Calculated properties

| Compound | Space group | Functional | Result |
|---|---|---|---|
| Ga2SiO5 | P63/mmc | r²SCAN | unit cell volume (16 atoms) 164.8 Å³; volume per atom 10.30 Å³ |
| Cu4Ag4Al | Cm | GGA-PBEsol | unit cell volume 254.3 Å³; number of atoms in the cell 18; volume per atom 14.13 Å³ |
| Ag | Fm-3m | GGA-PBEsol | unit cell volume (4 atoms) 66.44 Å³; volume per atom 16.61 Å³ |
| SbB7P8 | Pmm2 | r²SCAN+D3(BJ) | unit cell volume 270.9 Å³; number of formula units Z 1 |
| NbLi3O4 | I4/mmm | vdW-DF2 | unit cell volume (16 atoms) 155.3 Å³ |
| cubic spinel In2CdO4 | - | WC | unit cell volume 793.1 Å³; number of formula units Z 8; volume per atom 14.16 Å³ |
| CuZn7O8 | P4/mmm | SevenNet-l3i5 (machine-learned potential) | unit cell volume (16 atoms) 161.5 Å³ |
| ZrIrSn | P-62c | r²SCAN0 | unit cell volume 339.7 Å³; number of atoms in the cell 18 |
| Zn4SSe3 | P-43m | r²SCAN | unit cell volume 175.2 Å³; number of atoms in the cell 8 |
| MnRuLaSi2 | I-4m2 | PET-OMat-S (machine-learned potential) | unit cell volume 176.5 Å³; number of atoms in the cell 10; volume per atom 17.65 Å³ |
| Cs5As2Cl2 | Cmce | r²SCAN+rVV10 | unit cell volume (36 atoms) 1446 Å³ |
| NaGeAs | R3m | r²SCAN | unit cell volume (hexagonal axes) 210.9 Å³; number of atoms in the cell 9 |
| LaCsS2O8 | P-3m1 | BEEF-vdW | unit cell volume (Z = 1) 250.0 Å³ |
| Ni5CuTe2 | I4/mmm | GGA-PBE | unit cell volume 266.6 Å³; number of formula units Z 2 |
| Cr2Tl2AsS6 | C2/m | r²SCAN | unit cell volume (22 atoms) 490.2 Å³ |
| Ni2Gd2O5 | Cc | r²SCAN+U | unit cell volume (36 atoms) 464.0 Å³; volume per atom 12.89 Å³ |
| Ti5ZnSb2 | I4/mcm | r²SCAN+rVV10 | unit cell volume 557.1 Å³; number of formula units Z 4 |
| PbCo5 | Cmmm | MACE-MPA-0 (machine-learned potential) | unit cell volume 157.4 Å³; number of formula units Z 2 |
| AlIn2Hf | I-4m2 | r²SCAN+SOC | unit cell volume 163.0 Å³; number of atoms in the cell 8 |
| Hg3Zn3S3TeSe2 | P31m | GGA-PBEsol | unit cell volume 297.0 Å³; number of formula units Z 1 |
| TiMoN2 | P63/mmc | GGA-PBEsol | unit cell volume 77.08 Å³; number of formula units Z 2 |
| W2V2CN3 | Pmm2 | optB88-vdW | unit cell volume 77.40 Å³; number of formula units Z 1; volume per atom 9.674 Å³ |
| TiCu4Te4 | I-42m | r²SCAN | unit cell volume (18 atoms) 428.2 Å³ |
| Bi2Ti3TaP2 | P3m1 | LDA | unit cell volume 143.7 Å³; number of atoms in the cell 8 |